Simulation summary

formula & space group & theory & result \\
\hline
Hf4ZnC2N & P63/mmc & DFT (r2SCAN) & conventional cell volume 225.4 Å³; number of atoms in the cell 16 \\
HgPb3S3Se & Pmmm & DFT (r2SCAN) & conventional cell volume 208.3 Å³; number of atoms in the cell 8 \\
Y2MgCu3Ga4 & P-4m2 & DFT (r2SCAN) & conventional cell volume (Z = 1) 177.2 Å³; volume per atom 17.72 Å³ \\
SrBiPuO6 & P-31c & r2SCAN+U & conventional cell volume (Z = 2) 297.7 Å³ \\
C6H2Br4 & P21/c & DFT (LDA) & conventional cell volume 395.0 Å³; number of formula units Z 2 \\
TlCl & Cmcm & rVV10 & conventional cell volume (Z = 4) 243.5 Å³ \\
GaAlTe5 & I-4 & r2SCAN+rVV10 & conventional cell volume (14 atoms) 443.4 Å³ \\
Sr3In4 & Immm & hybrid DFT (HSE06) & conventional cell volume 475.3 Å³; number of formula units Z 2 \\
Mo2SiO5 & R32 & DFT (r2SCAN) & conventional cell volume (hexagonal axes, Z = 12) 1135 Å³ \\
Al3In2P3Sb2 & Cm & DFT (r2SCAN) & conventional cell volume 518.1 Å³; number of atoms in the cell 20 \\
RbBa2TlI6 & R3 & hybrid DFT (HSE06) & conventional cell volume (hexagonal axes, Z = 3) 1636 Å³ \\
Ta7W & C2/m & DFT (r2SCAN) & conventional cell volume 284.8 Å³; number of formula units Z 2 \\
Na2Al3AsTe4 & P1 & HSEsol & conventional cell volume 306.2 Å³; number of atoms in the cell 10; volume per atom 30.62 Å³ \\
LaLu5IrSe2 & Amm2 & r2SCAN+SOC & conventional cell volume (18 atoms) 432.0 Å³ \\
B2 AlPt & - & MACE-MPA-0 (machine-learned potential) & conventional cell volume (2 atoms) 29.16 Å³ \\
Ti4CN3 & R-3m & PET-OMAD-S (machine-learned potential) & conventional cell volume (hexagonal axes, Z = 3) 226.1 Å³ \\